Q: What does LDA give for hexagonal YZn2 (P-62m)?
A: The cell volume V is 160.0 Å³ and the number of atoms in the cell is 9.